Calculated properties

Within r2SCAN+U, monoclinic Li3NiIn2O6 (No. 12) is found to have a Weiss temperature of -2.3 K.